Crystal, Space group, Theory, Result
AuCu₄Pt, "Pmmm, orthorhombic", DFT-r2SCAN, average QTAIM atomic volume of Pt 17.4 Å^3; average QTAIM atomic volume of Cu 11.0 Å^3; average QTAIM atomic volume of Au 17.9 Å^3
Cu2ZrF8, I222, r2SCAN+U, average QTAIM atomic volume of Cu 9.7 Å^3; average QTAIM atomic volume of Zr 9.3 Å^3; average QTAIM atomic volume of F 13.2 Å^3
TaLi₇O₆, "R3, rhombohedral", DFT-r2SCAN, average QTAIM atomic volume of Li 2.9 Å^3; average QTAIM atomic volume of Ta 9.0 Å^3; average QTAIM atomic volume of O 16.4 Å^3
Zr3NiP2, Pnma, DFT-r2SCAN, average QTAIM atomic volume of Zr 15.4 Å^3; average QTAIM atomic volume of Ni 13.2 Å^3; average QTAIM atomic volume of P 20.6 Å^3
Cu₅Ni₆Nb, "P2/m, monoclinic", DFT-r2SCAN, average QTAIM atomic volume of Nb 12.2 Å^3; average QTAIM atomic volume of Ni 11.5 Å^3; average QTAIM atomic volume of Cu 11.1 Å^3
Ag3TeSe3Cl, R3m, r2SCAN+rVV10, average QTAIM atomic volume of Ag 22.7 Å^3; average QTAIM atomic volume of Te 33.6 Å^3; average QTAIM atomic volume of Se 29.1 Å^3; average QTAIM atomic volume of Cl 30.2 Å^3
δ-zirconium dihydride, "Fm-3m, cubic", DFT-r2SCAN, average QTAIM atomic volume of Zr 14.2 Å^3; average QTAIM atomic volume of H 6.7 Å^3
Zn₉Cu₂Hf₃, "Immm, orthorhombic", DFT-r2SCAN, average QTAIM atomic volume of Hf 15.3 Å^3; average QTAIM atomic volume of Cu 14.1 Å^3; average QTAIM atomic volume of Zn 15.3 Å^3
PuInCs₂Br₆, "P2₁/c, monoclinic", r2SCAN+U, average QTAIM atomic volume of Cs 41.5 Å^3; average QTAIM atomic volume of In 31.2 Å^3; average QTAIM atomic volume of Pu 21.5 Å^3; average QTAIM atomic volume of Br 44.3 Å^3
Rh₅W, "Cmmm, orthorhombic", DFT-r2SCAN, average QTAIM atomic volume of W 12.7 Å^3; average QTAIM atomic volume of Rh 14.3 Å^3
Zn₂Sr₂Si, "C2/m, monoclinic", DFT-r2SCAN, average QTAIM atomic volume of Sr 21.7 Å^3; average QTAIM atomic volume of Zn 28.9 Å^3; average QTAIM atomic volume of Si 32.0 Å^3
C₅H₈Cl₈N₆O₄P₆, "P-1, triclinic", r2SCAN+rVV10, average QTAIM atomic volume of C 7.1 Å^3; average QTAIM atomic volume of H 5.8 Å^3; average QTAIM atomic volume of P 4.1 Å^3; average QTAIM atomic volume of O 14.9 Å^3; average QTAIM atomic volume of N 18.8 Å^3; average QTAIM atomic volume of Cl 32.0 Å^3
Au₆AgBa₂Si, "R-3m, rhombohedral", DFT-r2SCAN, average QTAIM atomic volume of Ba 28.4 Å^3; average QTAIM atomic volume of Ag 20.4 Å^3; average QTAIM atomic volume of Au 26.4 Å^3; average QTAIM atomic volume of Si 10.2 Å^3
Ca2Ag3Ge2, C2/m, DFT-r2SCAN, average QTAIM atomic volume of Ca 14.3 Å^3; average QTAIM atomic volume of Ag 23.1 Å^3; average QTAIM atomic volume of Ge 25.2 Å^3
RbNaPuCl6, P-31c, r2SCAN+U, average QTAIM atomic volume of Rb 29.7 Å^3; average QTAIM atomic volume of Na 9.3 Å^3; average QTAIM atomic volume of Pu 18.1 Å^3; average QTAIM atomic volume of Cl 36.7 Å^3
PtCo, "Pmma, orthorhombic", DFT-r2SCAN, average QTAIM atomic volume of Co 9.9 Å^3; average QTAIM atomic volume of Pt 16.8 Å^3
Fe₂Ho₂O₇, "Fd-3m, cubic", r2SCAN+U, average QTAIM atomic volume of Ho 12.5 Å^3; average QTAIM atomic volume of Fe 7.0 Å^3; average QTAIM atomic volume of O 12.2 Å^3
AgGdBaSeS₂, "Cmcm, orthorhombic", r2SCAN+rVV10, average QTAIM atomic volume of Ag 19.3 Å^3; average QTAIM atomic volume of Ba 26.7 Å^3; average QTAIM atomic volume of Gd 16.8 Å^3; average QTAIM atomic volume of Se 29.4 Å^3; average QTAIM atomic volume of S 30.5 Å^3
Al₃RuLa, "P6₃/mmc, hexagonal", DFT-r2SCAN, average QTAIM atomic volume of La 23.8 Å^3; average QTAIM atomic volume of Ru 35.6 Å^3; average QTAIM atomic volume of Al 14.2 Å^3
SbAs₃, "R-3m, rhombohedral", r2SCAN+rVV10, average QTAIM atomic volume of Sb 26.3 Å^3; average QTAIM atomic volume of As 24.0 Å^3
Cs2Tl3InI6, C2/m, r2SCAN+rVV10, average QTAIM atomic volume of Cs 40.5 Å^3; average QTAIM atomic volume of Tl 34.9 Å^3; average QTAIM atomic volume of In 35.3 Å^3; average QTAIM atomic volume of I 54.9 Å^3
InKSiS₄, "Cmcm, orthorhombic", r2SCAN+rVV10, average QTAIM atomic volume of K 20.9 Å^3; average QTAIM atomic volume of In 19.8 Å^3; average QTAIM atomic volume of Si 5.8 Å^3; average QTAIM atomic volume of S 35.1 Å^3
AlZn₅Ti₂, "Pbam, orthorhombic", DFT-r2SCAN, average QTAIM atomic volume of Ti 11.2 Å^3; average QTAIM atomic volume of Zn 16.1 Å^3; average QTAIM atomic volume of Al 14.5 Å^3
GaRuCrV, "F-43m, cubic", DFT-r2SCAN, average QTAIM atomic volume of V 10.3 Å^3; average QTAIM atomic volume of Cr 11.7 Å^3; average QTAIM atomic volume of Ru 18.6 Å^3; average QTAIM atomic volume of Ga 13.1 Å^3
simonite (HgTlAs₃S₆), -, DFT-r2SCAN, average QTAIM atomic volume of Tl 32.4 Å^3; average QTAIM atomic volume of Hg 23.3 Å^3; average QTAIM atomic volume of As 21.2 Å^3; average QTAIM atomic volume of S 27.8 Å^3
InCu₂GeTe₄, "I-42m, tetragonal", r2SCAN+rVV10, average QTAIM atomic volume of Cu 17.1 Å^3; average QTAIM atomic volume of In 24.8 Å^3; average QTAIM atomic volume of Ge 23.7 Å^3; average QTAIM atomic volume of Te 38.0 Å^3
CoCaBaO₄, "P2₁/m, monoclinic", r2SCAN+U, average QTAIM atomic volume of Ba 24.8 Å^3; average QTAIM atomic volume of Ca 12.1 Å^3; average QTAIM atomic volume of Co 8.6 Å^3; average QTAIM atomic volume of O 16.4 Å^3
AlZn₂CuTe₄, "I-42m, tetragonal", r2SCAN+rVV10, average QTAIM atomic volume of Cu 17.0 Å^3; average QTAIM atomic volume of Zn 16.8 Å^3; average QTAIM atomic volume of Al 8.6 Å^3; average QTAIM atomic volume of Te 40.4 Å^3
tellurium dioxide, "P-1, triclinic", r2SCAN+rVV10, average QTAIM atomic volume of Te 16.8 Å^3; average QTAIM atomic volume of O 14.2 Å^3
Bi₂Pt₇YP₂, "I4/mmm, tetragonal", DFT-r2SCAN, average QTAIM atomic volume of Y 12.1 Å^3; average QTAIM atomic volume of Pt 20.6 Å^3; average QTAIM atomic volume of Bi 24.2 Å^3; average QTAIM atomic volume of P 15.0 Å^3
Sn₃PdCa₃, "C2/m, monoclinic", DFT-r2SCAN, average QTAIM atomic volume of Ca 15.5 Å^3; average QTAIM atomic volume of Pd 27.7 Å^3; average QTAIM atomic volume of Sn 38.4 Å^3
BaTa4S8, P-1, r2SCAN+rVV10, average QTAIM atomic volume of Ba 28.5 Å^3; average QTAIM atomic volume of Ta 13.1 Å^3; average QTAIM atomic volume of S 23.5 Å^3